Simulation summary

Pt$_{5}$Ga intermetallic [P2/m, #10]
functional: PET-OMat-S (machine-learned potential)
volume of the conventional unit cell: 92.49 Å³
number of formula units Z: 1

Ca$_{2}$AuGa$_{7}$ intermetallic [P-4m2, #115]
functional: DFT (r2SCAN)
volume of the conventional unit cell (10 atoms): 197.3 Å³

Ga$_{4}$Ge$_{4}$Te$_{3}$S [Pm, #6]
functional: PET-OMat-S+D3(BJ) (machine-learned potential)
volume of the unit cell (12 atoms): 316.7 Å³

MoRu$_{3}$ intermetallic [Pmm2, #25]
functional: OFR2
volume of the unit cell: 55.54 Å³
number of formula units Z: 1
volume per atom: 13.89 Å³

CdZn3S3Se [R3m]
functional: DFT (r2SCAN)
unit cell volume (hexagonal axes): 521.8 Å³
number of atoms in the cell: 24

AgZnBSe3 [Pna21]
functional: r2SCAN+rVV10
volume of the conventional unit cell: 967.2 Å³
number of atoms in the cell: 48

ZnVO$_{3}$ (zinc vanadium oxide) [P-1, #2]
functional: DFT (r2SCAN)
cell volume V: 136.6 Å³
number of atoms in the cell: 10

Sr$_{3}$YSi$_{4}$ (strontium yttrium silicide) [Cm, #8]
functional: DFT-PBEsol
unit cell volume: 401.6 Å³
number of formula units Z: 2